[DFT (PBEsol)] IrCo3Si4 [R3]: cell volume (hexagonal axes, 24 atoms) = 271.5 Å³, volume per atom = 11.31 Å³
[hybrid DFT (HSE06)] La3Ag2NiGa3 [P-62m]: cell volume = 204.4 Å³, number of atoms in the cell = 9
[DFT (r2SCAN)] Na3Ga3GeO8 [R-3m]: cell volume (hexagonal axes) = 485.5 Å³, number of formula units Z = 3
[PET-OMat-S+D3(BJ) (machine-learned potential)] Si2TeS3 [Cm]: cell volume = 321.9 Å³, number of atoms in the cell = 12
[HSE06+D3] sylvanite AgAuTe4: cell volume (12 atoms) = 319.4 Å³
[DFT (r2SCAN)] Ti5Al2C3 MAX phase: cell volume (hexagonal axes) = 394.5 Å³, number of atoms in the cell = 30
[DFT (r2SCAN)] AlPt2In [Cmcm]: cell volume = 280.7 Å³, number of formula units Z = 4, volume per atom = 17.54 Å³
[DFT (PBEsol)] Y4As2PSb [Cmmm]: cell volume = 390.1 Å³, number of formula units Z = 2
[DFT (r2SCAN)] Li4TeO4 [C2/m]: cell volume = 212.4 Å³, number of atoms in the cell = 18
[DFT (PBE)] YGa5N6 [P3m1]: cell volume (12 atoms) = 153.4 Å³
[DFT (r2SCAN)] TiSb(PO4)3 [R3c]: cell volume (hexagonal axes) = 1385 Å³, number of atoms in the cell = 102
[PBE+D3(BJ)] As [Cmce]: cell volume (8 atoms) = 173.6 Å³
[DFT (PBEsol)] SnAu2GeP4 [I-42m]: cell volume = 346.7 Å³, number of formula units Z = 2
[hybrid DFT (HSE06)] K2CdGe [Cmcm]: cell volume = 552.6 Å³, number of atoms in the cell = 16
[PET-OMat-S (machine-learned potential)] TaNbAsP [Imm2]: cell volume = 134.9 Å³, number of formula units Z = 2
[DFT (LDA)] Pt2SSe3 [P3m1]: cell volume = 111.3 Å³, number of formula units Z = 1